Simulation summary

crystal, symmetry, method, result
Cd3ZnO4, Pmmm, MACE-MPA-0 (machine-learned potential), unit cell volume 102.1 Å³; number of formula units Z 1; volume per atom 12.76 Å³
WMoS4, P-6m2, PET-OMat-S+D3(BJ) (machine-learned potential), conventional cell volume (6 atoms) 105.3 Å³
Nb2VCN2, I4/mmm, PBEsol, unit cell volume 121.3 Å³; number of atoms in the cell 12; volume per atom 10.11 Å³
Na2SrOsO6, Fm-3m, MACE-MPA-0 (machine-learned potential), unit cell volume (Z = 4) 634.1 Å³
ordered Sn0.25Ge0.375Si0.375, Cm, GFN1-xTB (tight binding), unit cell volume 400.8 Å³; number of atoms in the cell 16
Ca3SbBO3, P63/mmc, r²SCAN, conventional cell volume (16 atoms) 291.5 Å³
Li3Nb3MoRu4Ge4, R3m, HSE06, conventional cell volume (hexagonal axes) 647.1 Å³; number of formula units Z 3
ZrAl2 (zirconium dialuminide), P6/mmm, r2SCAN+D3(BJ)-ATM, unit cell volume 53.25 Å³; number of formula units Z 1
ScIn2GaO6, R3, LDA, unit cell volume (hexagonal axes) 343.4 Å³; number of atoms in the cell 30
4Hb-tantalum disulfide, -, r2SCAN+D3(BJ), cell volume (12 atoms) 230.1 Å³
BaCaTi2O6, P4mm, SevenNet-0 (machine-learned potential), volume of the unit cell 129.0 Å³; number of atoms in the cell 10
Pb3Sn3S5Se, Cm, PET-OMat-S (machine-learned potential), cell volume V 641.0 Å³; number of atoms in the cell 24
In2PAs, P3m1, PBEsol, unit cell volume 106.6 Å³; number of formula units Z 1; volume per atom 26.65 Å³
Hf3ZrC4, P4/mmm, PBE, conventional cell volume 101.9 Å³; number of formula units Z 1; volume per atom 12.74 Å³
Sc6Sb3As2Se, C2/m, r²SCAN, unit cell volume (24 atoms) 548.9 Å³
GaAlBSb3, Imm2, r²SCAN, cell volume (12 atoms) 303.2 Å³
LuOCl (lutetium oxychloride), Pmmn, optB86b-vdW, unit cell volume 124.9 Å³; number of formula units Z 2; volume per atom 20.82 Å³
Mn2CuZn9, P-1, r²SCAN, unit-cell volume 165.2 Å³; number of atoms in the cell 12
Zn4PtO5, P42/mmc, r²SCAN, volume of the unit cell (20 atoms) 240.8 Å³
Cu3AuAl4, P4/mmm, r²SCAN, unit cell volume 110.1 Å³; number of atoms in the cell 8
Hf2ZrC2N, P3m1, PBEsol, conventional cell volume 72.80 Å³; number of atoms in the cell 6
ZnSiO3 (zinc metasilicate), Pbcm, SevenNet-l3i5 (machine-learned potential), unit cell volume 577.6 Å³; number of formula units Z 8
La8Pt2Se2TeS3, C2/m, r²SCAN, cell volume (32 atoms) 901.2 Å³
NaGaW2O8, C2/c, HSE06, unit cell volume (Z = 4) 719.5 Å³